1. La3AlGe3 (Imm2): HSE06 largest magnitude of the magnetisation integrated over one La-centred atomic sphere 0.13 μB
2. YCr4Cm3O12 (Pm): HSE06 maximum magnitude of the sphere-integrated Cm moment 6.41 μB, largest magnitude of the magnetisation integrated over one Cr-centred atomic sphere 2.42 μB
3. LiCu2F4 (P21/m): HSE06 largest magnitude of the magnetisation integrated over one Cu-centred atomic sphere 0.42 μB
4. Y5V2O12 (C2/m): HSE06 largest magnitude of the magnetisation integrated over one V-centred atomic sphere 0.42 μB
5. CoFe3Sb2(PO4)6 (R3): HSE06 largest magnitude of the magnetisation integrated over one Fe-centred atomic sphere 4.14 μB, largest magnitude of the magnetisation integrated over one Co-centred atomic sphere 3.04 μB, largest magnitude of the magnetisation integrated over one O-centred atomic sphere 0.14 μB
6. PbLaPaO2 (I4mm): HSE06 largest magnitude of the magnetisation integrated over one Pa-centred atomic sphere 0.74 μB
7. PaUO4 (I41/amd): HSE06 largest magnitude of the magnetisation integrated over one U-centred atomic sphere 1.87 μB, largest magnitude of the magnetisation integrated over one Pa-centred atomic sphere 0.66 μB
8. TcOCl2 (Immm): HSE06 largest magnitude of the magnetisation integrated over one Tc-centred atomic sphere 0.47 μB